Pt2CuAl (Pmmm); DFT (PBEsol); cell volume: 54.43 Å³; number of atoms in the cell: 4
orthorhombic Ni1 Pt15 Se16 (Fmmm, no. 69); DFT (r2SCAN); cell volume: 2746 Å³; number of atoms in the cell: 128
monoclinic Al2 C1 Ga2 O4 (Cc, no. 9); DFT (PBEsol); cell volume: 468.5 Å³; number of atoms in the cell: 36
rhombohedral C4 Cl3 Co1 Ge1 O4 (R3, no. 146); PET-OMat-S+D3(BJ) (machine-learned potential); cell volume (hexagonal axes): 762.0 Å³; number of formula units Z: 3
rhombohedral Al1 Ga3 O8 Zn2 (R-3m, no. 166); r2SCAN+D3(BJ)-ATM; cell volume (hexagonal axes): 421.5 Å³; number of atoms in the cell: 42; volume per atom: 10.04 Å³
π-YbBO3; DFT (r2SCAN); cell volume (60 atoms): 631.8 Å³; volume per atom: 10.53 Å³
monoclinic Ag2 Al1 B1 Se2 Te2 (C2, no. 5); DFT (r2SCAN); cell volume: 393.5 Å³; number of formula units Z: 2; volume per atom: 24.59 Å³
hexagonal Hf1 N4 Zr3 (P-6m2, no. 187); DFT (PBEsol); cell volume: 186.9 Å³; number of formula units Z: 2; volume per atom: 11.68 Å³